Crystal	Symmetry	Case	Method	Remark	Result
La2NiPtO6	C2/m	spins up-up-down	HSE06	-	maximum local spin moment 1.677 μB
CoSn2I6	C2/m	fixed CoPb2I6 cell	PBEsol+SOC	-	maximum local spin moment 2.261 μB; maximum magnitude of the site-projected orbital moment 0.305 μB
PrSCl	P4/nmm	-	HSE06	-	maximum local spin moment 1.906 μB
AgMn2InTe4	I-42m	+1.5% biaxial strain in the (001) plane, other dimensions held	LDA	-	maximum local spin moment 4.629 μB
HfVI6	C2/m	(0001)-plane biaxial strain: +1.5%, cell clamped out of plane	HSEsol	-	maximum local spin moment 2.701 μB
vanadium(III) chloride	-	nanosheet, fixed TiCl3 cell	HSEsol	-	maximum local spin moment 1.887 μB
CoRhO4	P2/m	-	HSE06+D3(BJ)	-	maximum local spin moment 1.063 μB
LiH2N	-	neutral Li-site vacancy in a sheet, supercell of 48 atoms	r2SCAN	doubtful: the result may have an error that comes from the set-up or the analysis	maximum local spin moment 0.051 μB
GdScO2	R-3m	-	r2SCAN	-	maximum local spin moment 6.870 μB
vanadium(III) oxychloride	-	nanosheet, ε_biax = +4.8% in plane	r2SCAN	-	maximum local spin moment 1.889 μB; strain energy per atom 43.08 meV atom⁻¹; mean normal membrane stress (tension positive) 6.589 N/m
BaMnPtO6	P312	-	r2SCAN+rVV10	-	maximum local spin moment 2.377 μB
Li4NpO5	I4/m	-	EV93	-	maximum local spin moment 1.189 μB
copper(II) hexafluorozirconate	P21/c	-	TASK	-	maximum local spin moment 0.792 μB
FeGe2F6	P-1	-	r2SCAN+rVV10	-	maximum local spin moment 3.716 μB
Pb2FeBiO6	Fm-3m	-	r2SCAN	doubtful	maximum local spin moment 4.034 μB
Ca2Ti2As2OCl2	I4/mmm	-	HSE06	-	maximum local spin moment 0.828 μB